Computed values

DFT-r2SCAN run on Fe5CoGe6 (P2/m) finished: plasma frequency = 2.18 eV, Fermi velocity v_F (rms) = 2.40 ×10⁵ m/s, product of electrical resistivity ρ and carrier mean free path λ = 27.3 ×10⁻¹⁶ Ω m², plasma frequency along the direction where it is lowest = 2.00 eV, maximum Drude plasma frequency = 2.35 eV, ρλ along the most favorable axis = 22.8 ×10⁻¹⁶ Ω m²
DFT-r2SCAN run on TlPb2NpO8 (Cmmm) finished: plasma frequency = 2.00 eV, Fermi velocity v_F (rms) = 3.74 ×10⁵ m/s, product of electrical resistivity ρ and carrier mean free path λ = 49.0 ×10⁻¹⁶ Ω m², plasma frequency along the direction where it is lowest = 1.54 eV, maximum Drude plasma frequency = 2.46 eV, ρλ along the most favorable axis = 31.9 ×10⁻¹⁶ Ω m²
DFT-r2SCAN run on NiZn2 (P4/mmm) finished: plasma frequency = 6.77 eV, Fermi velocity v_F (rms) = 8.95 ×10⁵ m/s, product of electrical resistivity ρ and carrier mean free path λ = 9.96 ×10⁻¹⁶ Ω m², plasma frequency along the direction where it is lowest = 5.49 eV, maximum Drude plasma frequency = 7.33 eV, ρλ along the most favorable axis = 8.50 ×10⁻¹⁶ Ω m²
DFT-r2SCAN run on CeNi4Al (Cmmm) finished: plasma frequency = 3.46 eV, Fermi velocity v_F (rms) = 2.50 ×10⁵ m/s, product of electrical resistivity ρ and carrier mean free path λ = 11.9 ×10⁻¹⁶ Ω m², plasma frequency along the direction where it is lowest = 3.02 eV, maximum Drude plasma frequency = 3.78 eV, ρλ along the most favorable axis = 10.1 ×10⁻¹⁶ Ω m²